First-principles data

Calculations on Ta7Pt (#139) with r2SCAN meta-GGA yield a unit cell volume (Z = 2) of 279.9 Å³.
Calculations on Gd2TiO2S3 (#55) with PBE+U yield a unit cell volume of 344.0 Å³ and a number of formula units Z of 2.
With r2SCAN meta-GGA, we obtain for Na3Ba24Ca46P47 (#157) a unit cell volume (Z = 1) of 3712 Å³.
With DFT (PBE), we obtain for NiSi2 (Fm-3m) a volume of the unit cell (Z = 4) of 163.4 Å³.
Calculations on V4PdAu3Ni16 (#215) with r2SCAN meta-GGA yield a cell volume of 284.2 Å³ and a number of formula units Z of 1.
With r²SCAN+D4, we obtain for InGa3S4 (P3m1) a cell volume V (8 atoms) of 182.0 Å³ and a volume per atom of 22.76 Å³.
With PET-MAD-S 1.6 (machine-learned potential), we obtain for RbIF (#139) a conventional cell volume of 363.2 Å³ and a number of formula units Z of 4.
Calculations on WOs3 (#59) with HSE06 hybrid DFT yield a cell volume V (Z = 2) of 114.2 Å³ and a volume per atom of 14.28 Å³.
With r2SCAN meta-GGA, we obtain for Y3AlN4 (#31) a unit cell volume (32 atoms) of 439.4 Å³ and a volume per atom of 13.73 Å³.
With DFT (PBEsol), we obtain for tungsten digermanide (#139) a unit cell volume (6 atoms) of 89.49 Å³.
Calculations on MoNi7 (#38) with HSE06 hybrid DFT yield a volume of the unit cell (Z = 2) of 175.4 Å³.
With r2SCAN meta-GGA, we obtain for Rb2CaPbO4 (#10) a unit-cell volume (8 atoms) of 134.8 Å³ and a volume per atom of 16.85 Å³.
Calculations on Ni5AlSe8 (#216) with r2SCAN meta-GGA yield a volume of the unit cell (Z = 4) of 1053 Å³.
Calculations on MoW3S8 (#44) with rev-vdW-DF2 yield a cell volume V of 430.8 Å³, a number of formula units Z of 2 and a volume per atom of 17.95 Å³.
With r²SCAN+rVV10, we obtain for ordered Na2.5Li0.5Bi (#187) a volume of the conventional unit cell of 229.4 Å³ and a number of atoms in the cell of 8.
Calculations on Pd4SnPb (#31) with PET-MAD-S 1.6 (machine-learned potential) yield a volume of the unit cell of 209.5 Å³, a number of atoms in the cell of 12 and a volume per atom of 17.46 Å³.
With DFT (PBEsol), we obtain for NbAlB4 (P6/mmm) a conventional cell volume of 52.74 Å³, a number of atoms in the cell of 6 and a volume per atom of 8.790 Å³.
With r2SCAN meta-GGA, we obtain for La5Ni2Cu5 (#12) a cell volume V (24 atoms) of 538.8 Å³.
With r2SCAN meta-GGA, we obtain for rubidium stannate (#63) a volume of the unit cell of 459.6 Å³ and a number of formula units Z of 4.
Calculations on Bi3Ni2TaO9 (#19) with r²SCAN+U yield a unit cell volume (Z = 4) of 760.2 Å³ and a volume per atom of 12.67 Å³.
Calculations on Ba3SrZr2Nb2O12 (I4mm) with PET-OMAD-S (machine-learned potential) yield a unit-cell volume of 558.5 Å³ and a number of atoms in the cell of 40.
Calculations on RbPb2Br5 (#140) with vdW-DF2 yield a conventional cell volume (32 atoms) of 1142 Å³ and a volume per atom of 35.69 Å³.
With PET-OMAD-S (machine-learned potential), we obtain for B1 indium nitride a cell volume of 100.6 Å³, a number of formula units Z of 4 and a volume per atom of 12.58 Å³.
With PET-OMAD-S (machine-learned potential), we obtain for orthorhombic vanadium pentoxide (#59) a cell volume of 180.3 Å³, a number of atoms in the cell of 14 and a volume per atom of 12.88 Å³.